formula	space group	theory	volume-specific absorption cross-section σ_abs/V of a small sphere in H₂O (400–700 nm) [μm²/μm³]	volume-specific absorption cross-section σ_abs/V of a small sphere in H₂O (700–1350 nm) [μm²/μm³]
Ga8LaNi4	No. 139	r²SCAN	13	5.1
AgF2MnSe	No. 123	r²SCAN	16	30
Hg3Sr	No. 194	r²SCAN	25	6.2
Nd2ReC2	Pnma	r²SCAN	17	6.2
AuBi2Ca4	No. 166	r2SCAN+rVV10	11	7.0
BaF12Pd4	No. 229	r²SCAN	46	19
La2Pd6GeB	R-3m	r²SCAN	19	7.0
Zr4BiSbAs2	P-6m2	r²SCAN	13	5.9
FeZn3Zr2	No. 166	r²SCAN	17	4.5
HfZrCSe	P-3m1	r²SCAN	21	5.5
Ba4Cu3In	No. 25	r²SCAN	31	6.9
LiPt2	No. 227	r²SCAN	14	3.3
CaCuGa5	No. 123	r²SCAN	9.6	2.9
BaO2Pu	No. 166	r2SCAN+U	34	17
Mo2PtRh	No. 25	r²SCAN	6.8	3.7
HfPPt5	No. 123	r²SCAN	9.3	3.5
CaPt2SbSn	No. 11	r²SCAN	26	6.3
AuBi4Pt3Sr2	No. 115	r2SCAN+rVV10	20	6.3
Mo4Nb5Rh	No. 123	r²SCAN	11	2.9
perovskite-type BRh3Sm	-	r²SCAN	10	3.6
CuInPd4	No. 12	r²SCAN	21	5.4
Ba2La3Se6	No. 12	r2SCAN+rVV10	1.8	2.8
La4Ag3Au	Pmm2	r²SCAN	29	5.5
GePdRh	No. 216	r²SCAN	18	6.7
BiCu2Se3	No. 12	r2SCAN+rVV10	9.8	6.7
VAs	I41md	r²SCAN	12	3.7
AuCHf3N	No. 164	r²SCAN	22	5.3
AlAu4MgZn2	No. 166	r²SCAN	9.0	2.8
Ni2Zn9Zr3	No. 71	r²SCAN	18	5.2
Y3Ir2Sn3	Cmcm	r²SCAN	16	7.1
Cu4In	No. 74	r²SCAN	25	1.9
AsLaPPd2	No. 129	r²SCAN	18	8.4